formula & symmetry & theory & remark & electron band mass [m0] \\
\hline
CsRbTeF4Br2 & I-4m2 & HSE06 hybrid DFT & doubtful & 0.67 \\